At the r2SCAN meta-GGA level, Ba4BO7 (P1) (far pair) (remark: doubtful: the cell, or its vacuum, may be too small for this result) shows an interaction energy of the pair (negative for attraction) of -0.673 eV.
At the HSE06 hybrid DFT level, Sn2Ge2AsO7 (Cm) (intermediate pair) (remark: doubtful: it includes the strain energy of another functional's geometry) shows an interaction energy of the pair (negative for attraction) of -2.498 eV.